Simulation summary

When Mn2AlB2 MAB phase (Cmmm) (spins up-up-down) is calculated with OFR2 (remark: doubtful: it includes the strain energy of another functional's geometry), the energy difference ΔE with respect to the FM-initialised solution is -1.780 meV per Mn atom.